K2NaY2(AsO4)3 (space group I41/acd) by HSE06 hybrid DFT → unit cell volume (Z = 8) 2304 Å³, volume per atom 14.40 Å³